First-principles data

CuCrHfS4 (Cm, monoclinic)
functional: r2SCAN
remark: without LO-TO splitting
highest optical phonon frequency at Γ: 391 cm⁻¹

YB12 (Fm-3m), dilute V solute on Y's site
functional: r2SCAN
remark: with a chemical potential of -3.45 eV for the replaced atom
dissolution energy from the elemental solute: 0.48 eV

VSnIrS6 (Cm, monoclinic)
functional: rev-vdW-DF2
atomic volume: 19.4 A^3/atom

S0.82In0.11Sn0.07 glass
functional: r2SCAN+rVV10
remark: a learned potential made the glass
optical dielectric constant: 6.31
static permittivity ε_s: 10.8

Tb2Ni3B6 (Cmmm, orthorhombic)
functional: r2SCAN
atomic volume: 10.5 A^3/atom

Ag4S3O3 (P1)
functional: PBEsol
lowest Γ-point phonon frequency excluding acoustic modes (imaginary reported as negative): 73.89 cm⁻¹

Ba4NiTa10O30 (C2, monoclinic)
functional: r2SCAN+U
avg. Bader vol. (Ba): 22.7 Å³
avg. Bader vol. (Ni): 10.0 Å³
avg. Bader vol. (Ta): 9.0 Å³
avg. Bader vol. (O): 13.7 Å³

ThCoSi3 (I4mm, tetragonal)
functional: r2SCAN
Fermi-level density of states: 0.31 per eV per atom

Zr2CuAu (P4mm)
functional: r2SCAN
nearest-neighbour Cu–Au distance: 2.80 Å
nearest-neighbour Zr–Cu distance: 2.82 Å
nearest-neighbour Zr–Au distance: 2.87 Å

Ba2RhIr3Sn4 (P-4m2, tetragonal)
functional: r2SCAN
Fermi-level density of states: 0.65 per eV per atom

thortveitite-type indium disilicate, N_{O}, on the 8j site with fractional coordinates 0.23, 0.16, 0.22
functional: HSE06
(+3/+2) defect level above the top of the valence band: 1.11 eV
(+3/+2) defect level below the bottom of the conduction band: 3.61 eV
(0/-1) defect level above the top of the valence band: 2.86 eV
(0/-1) defect level below the bottom of the conduction band: 1.85 eV

V6CrNi (Cmmm, orthorhombic)
functional: r2SCAN
V_zz(Cr): 4.99 ×10²¹ V/m²
EFG asymmetry parameter η at the Cr site: 0.09
magnitude of C_Q(Cr): 18.1 MHz
Cr NQR frequency ν_NQR (highest line): 9.07 MHz
V_zz(Ni): -2.03 ×10²¹ V/m²
EFG asymmetry parameter η at the Ni site: 0.55

Ca2FeNbO6 (P21/c, monoclinic), at a temperature of 300 K
functional: r2SCAN+U
median mean free path of heat-carrying phonons: 26 nm
median v_g of heat-carrying phonons: 3.7 km/s
median phonon lifetime (heat-carrying modes): 5.6 ps

Zr3Bi2Ga (Cmcm, orthorhombic)
functional: LDA
remark: doubtful: it includes the strain energy of another functional's geometry
enthalpy of formation: -0.36 eV per atom

Ca3Mg7Cu2 (R-3m, rhombohedral)
functional: r2SCAN
colour parameter L*: 90
CIELAB red-green coordinate a*: 1
CIE b*: 7
chroma (C*_ab): 7

AgGe5Te6 (C2/m, monoclinic)
functional: r2SCAN+rVV10
Fermi-level density of states: 0.42 per eV per atom